Calculated properties

Compound, Symmetry, Functional, Calculated least direct gap [eV], Calculated band gap with spin-orbit coupling [eV]
Cs2TlNi2F7, I4/mmm, DFT-HSE06, 5.02, 5.00